First-principles data

Q: What does TM give for Pb₂MgSSe₂ in Imm2?
A: The unit cell volume (Z = 2) is 300.7 Å³ and the volume per atom is 25.06 Å³.

Task: estimate the DFT (r2SCAN) result for Rb3PdH5 in P4/mbm.
Answer: unit cell volume 359.8 Å³, number of atoms in the cell 18 and volume per atom 19.99 Å³

Task: estimate the r2SCAN+SOC result for ordered Sn₀.₅Ge₀.₅ in P6₃mc.
Answer: unit cell volume (4 atoms) 114.9 Å³

Q: What does SevenNet-0 (machine-learned potential) give for TlNaBi2Ti4O12 in Amm2?
A: The unit cell volume is 560.9 Å³ and the number of atoms in the cell is 40.

Task: estimate the DFT-PBEsol result for Hf2Si3C5 in R3m.
Answer: unit cell volume (hexagonal axes) 386.0 Å³ and number of formula units Z 3

Q: What does DFT (r2SCAN) give for K(PF6)Kr2 in Fm-3m?
A: The unit cell volume is 752.0 Å³ and the number of formula units Z is 4.

Task: estimate the vdW-DF2 result for WMoO₆ in P4/mmm.
Answer: unit cell volume 116.9 Å³ and number of formula units Z 1

Task: estimate the DFT-PBEsol result for Heusler MnAu₂Al.
Answer: unit cell volume (Z = 4) 251.7 Å³ and volume per atom 15.73 Å³

Task: estimate the DFT (r2SCAN) result for ordered Ge₀.₅Sn₀.₅O₂ in P6₃mc.
Answer: unit cell volume 293.3 Å³ and number of atoms in the cell 12

Task: estimate the DFT (r2SCAN) result for RbNb3O8 in P21/m.
Answer: unit cell volume 379.4 Å³ and number of formula units Z 2

Q: What does DFT-PBE give for HfTi₂TaN₄ in P3m1?
A: The unit cell volume (Z = 2) is 167.0 Å³ and the volume per atom is 10.44 Å³.

Task: estimate the r2SCAN+U result for BaMnFe3O7 in Cc.
Answer: unit cell volume (Z = 4) 639.4 Å³ and volume per atom 13.32 Å³